Simulation summary

Compound & Symmetry & Method & Result \\
\hline
monoclinic lithium barium rhenium nitride (LiBa$_2$ReN$_4$) & P2$_1$/m & HSE & electronic part of the relative permittivity (ε$_{el}$) 4.74; refr. index 2.18; birefringence Δn 0.025; sub-bandgap reflectance 0.137; electronic polarizability volume 18.3 Å³ per formula unit \\
monoclinic CsVO$_5$Se & P2$_1$ & r²SCAN & electronic part of the relative permittivity (ε$_{el}$) 3.11; ionic permittivity 4.79; refr. index 1.76; birefringence Δn 0.061; sub-bandgap reflectance 0.076; electronic polarizability volume 14.6 Å³ per formula unit \\
tetragonal CrOF$_3$ & P4$_1$ & r2SCAN+U and HSE06 & electronic part of the relative permittivity (ε$_{el}$) 2.81; ionic permittivity 3.46; refr. index 1.67; birefringence Δn 0.021; sub-bandgap reflectance 0.064; electronic polarizability volume 5.28 Å³ per formula unit \\
triclinic Rb$_3$InI$_6$O$_{18}$ & P$\bar{1}$ & r²SCAN & electronic part of the relative permittivity (ε$_{el}$) 3.46; ionic permittivity 5.05; refr. index 1.86; birefringence Δn 0.086; sub-bandgap reflectance 0.090; electronic polarizability volume 52.7 Å³ per formula unit \\
orthorhombic Li$_5$Rb$_2$B$_7$O$_{14}$ & Ama2 & r²SCAN & electronic part of the relative permittivity (ε$_{el}$) 2.44; ionic permittivity 3.50; refr. index 1.56; birefringence Δn 0.023; sub-bandgap reflectance 0.048; electronic polarizability volume 23.7 Å³ per formula unit \\
BaBiRuO6 & P312 & HSE & electronic part of the relative permittivity (ε$_{el}$) 5.04; refr. index 2.24; birefringence Δn 0.608; sub-bandgap reflectance 0.147; electronic polarizability volume 20.1 Å³ per formula unit \\
half-Heusler SnPtTi & - & HSE & electronic part of the relative permittivity (ε$_{el}$) 16.7; refr. index 4.09; birefringence Δn 0.000; sub-bandgap reflectance 0.368; electronic polarizability volume 11.9 Å³ per formula unit \\
Mg2MnN2 & C2/m & r2SCAN and HSE06 & electronic part of the relative permittivity (ε$_{el}$) 11.8; ionic permittivity 8.90; refr. index 3.43; birefringence Δn 1.172; sub-bandgap reflectance 0.301; electronic polarizability volume 11.1 Å³ per formula unit \\
Ca3(BO3)2 & R-3c & HSE & electronic part of the relative permittivity (ε$_{el}$) 2.90; refr. index 1.70; birefringence Δn 0.108; sub-bandgap reflectance 0.068; electronic polarizability volume 11.7 Å³ per formula unit \\
hexagonal indium aluminum sulfide (InAlS$_3$) & P6$_1$ & r²SCAN & electronic part of the relative permittivity (ε$_{el}$) 5.01; lowest Γ-point optical vibrational wavenumber 43 cm⁻¹; maximum phonon frequency ω$_{max}$ at Γ (with NAC) 503 cm⁻¹; mean polar phonon frequency 176 cm⁻¹ \\
CaAs2S4 & P1 & r2SCAN and r2SCAN+rVV10 & electronic part of the relative permittivity (ε$_{el}$) 7.25; ionic permittivity 12.9; refr. index 2.69; birefringence Δn 0.652; sub-bandgap reflectance 0.210; electronic polarizability volume 26.6 Å³ per formula unit \\
monoclinic barium copper fluoride (BaCu$_2$F$_6$) & P2$_1$/m & r2SCAN and HSE06 & electronic part of the relative permittivity (ε$_{el}$) 2.28; ionic permittivity 5.04; refr. index 1.51; birefringence Δn 0.059; sub-bandgap reflectance 0.041; electronic polarizability volume 9.44 Å³ per formula unit \\
monoclinic calcium copper platinum oxide (Ca$_7$CuPt$_2$O$_{12}$) & C2 & HSE & electronic part of the relative permittivity (ε$_{el}$) 4.13; refr. index 2.03; birefringence Δn 0.134; sub-bandgap reflectance 0.116; electronic polarizability volume 33.7 Å³ per formula unit \\
orthorhombic barium magnesium zirconium sulfide (Ba$_2$MgZrS$_5$) & Cmc2$_1$ & r2SCAN and r2SCAN+rVV10 & electronic part of the relative permittivity (ε$_{el}$) 5.62; ionic permittivity 24.3; refr. index 2.37; birefringence Δn 0.236; sub-bandgap reflectance 0.165; electronic polarizability volume 33.0 Å³ per formula unit \\